First-principles data

We ran r²SCAN+rVV10 on rhombohedral La$_8$Bi$_3$AsTe$_4$ (space group R$\bar{3}$m) and found that its unit cell volume (hexagonal axes, Z = 3) is 1643 Å³.
When K3OsS4 (space group I4/mmm) is calculated with r2SCAN, the unit cell volume (Z = 2) is 426.8 Å³ and the volume per atom is 26.68 Å³.
When tetragonal WCuAl$_4$ (space group P4/mmm) is calculated with LDA, the cell volume V (6 atoms) is 99.21 Å³ and the volume per atom is 16.53 Å³.
When Cd3ZnSe4 (space group P3m1) is calculated with PBE, the volume of the unit cell (8 atoms) is 226.1 Å³.
We ran vdW-DF-cx on ScAl2Se4 (space group R-3m) and found that its volume of the unit cell (hexagonal axes, 21 atoms) is 499.6 Å³.
When orthorhombic TaAu (space group Pmmn) is calculated with rMS-RPBEl, the unit cell volume (4 atoms) is 69.20 Å³.
When monoclinic Ag$_7$PbP$_3$S$_{12}$ (space group P2$_1$/c) is calculated with PBE (remark: it relaxed far from the starting structure), the unit cell volume is 2112 Å³ and the number of atoms in the cell is 92.
We ran HSE06 on orthorhombic Fe$_3$CoPtNi$_7$ (space group Pmmm) and found that its volume of the unit cell (Z = 1) is 140.8 Å³.
When triclinic Sc$_2$Si$_3$ (space group P$\bar{1}$) is calculated with r2SCAN, the cell volume (Z = 4) is 343.0 Å³.
We ran r²SCAN+rVV10 on orthorhombic Sr$_3$Mg$_3$P$_4$ (space group Cmc2$_1$) and found that its cell volume V is 997.2 Å³ and its number of formula units Z is 4.
We ran PET-OMat-S (machine-learned potential) on Cr5Ni (space group Cmmm) and found that its volume of the conventional unit cell is 137.7 Å³ and its number of formula units Z is 2.
When orthorhombic NpBeB$_4$ (space group Pbam) is calculated with r2SCAN, the unit cell volume (Z = 4) is 228.2 Å³.
We ran PBEsol on CoFe2Ni9 (space group P4/mmm) and found that its unit cell volume (Z = 1) is 126.2 Å³.
When tetragonal AuAg$_2$Sn (space group I$\bar{4}$m2) is calculated with r²SCAN+rVV10, the unit cell volume (8 atoms) is 148.3 Å³.
When perovskite ZnGeO$_3$ (space group Pnma) is calculated with rigid-ion Morse (force field), the cell volume is 185.6 Å³ and the number of atoms in the cell is 20.
We ran PBEsol on tetragonal Cu$_2$CdGeTe$_4$ (space group I$\bar{4}$2m) and found that its unit cell volume is 449.6 Å³, its number of atoms in the cell is 16 and its volume per atom is 28.10 Å³.
We ran r²SCAN+rVV10 on tetragonal Mg$_2$Cd$_2$SeS$_3$ (space group P$\bar{4}$m2) and found that its unit cell volume is 196.0 Å³ and its number of atoms in the cell is 8.
When orthorhombic NbSnSb (space group Fmmm) is calculated with r2SCAN, the unit cell volume (Z = 8) is 530.9 Å³.
When orthorhombic LaCoAl$_4$ (space group Pmma) is calculated with PBE, the unit cell volume is 219.2 Å³ and the number of atoms in the cell is 12.
When trigonal Cd$_5$Te$_4$Se (space group P3m1) is calculated with r²SCAN+rVV10, the volume of the conventional unit cell is 666.8 Å³ and the number of formula units Z is 2.
We ran r2SCAN on Ta2V3Ge (space group R-3m) and found that its unit cell volume (hexagonal axes, Z = 3) is 269.0 Å³.
When monoclinic CdMnTe$_2$ (space group Cm) is calculated with PBEsol, the unit cell volume is 251.5 Å³ and the number of atoms in the cell is 8.
We ran r²SCAN+rVV10 on monoclinic Li$_2$MgSnSe$_4$ (space group P2/m) and found that its volume of the conventional unit cell (Z = 1) is 165.3 Å³.
When hexagonal GeC (space group P$\bar{6}$m2) is calculated with r2SCAN, the unit-cell volume is 22.25 Å³, the number of atoms in the cell is 2 and the volume per atom is 11.13 Å³.
When orthorhombic Sr$_2$HfS$_4$ (space group Pbam) is calculated with PBEsol, the unit cell volume (Z = 2) is 337.1 Å³.
We ran PBE on Dy3Tl2 (space group P4/mbm) and found that its volume of the conventional unit cell (10 atoms) is 291.8 Å³.
When LaNiGe3 (space group I4mm) is calculated with r2SCAN, the unit cell volume is 188.0 Å³ and the number of atoms in the cell is 10.
We ran PBEsol on tetragonal Ti$_2$CN (space group P4/mmm) and found that its volume of the unit cell is 38.29 Å³ and its number of atoms in the cell is 4.
We ran r2SCAN on ScNiZnAl (space group F-43m) and found that its volume of the unit cell (16 atoms) is 233.9 Å³.
When YPtBi (space group F-43m) is calculated with revPBE, the cell volume is 311.2 Å³ and the number of formula units Z is 4.
We ran r2SCAN on KTa8C4Se8 (space group P-3m1) and found that its volume of the unit cell (Z = 1) is 437.9 Å³ and its volume per atom is 20.85 Å³.
We ran r2SCAN on MnPd6Tl (space group I4mm) and found that its unit-cell volume is 251.5 Å³ and its number of formula units Z is 2.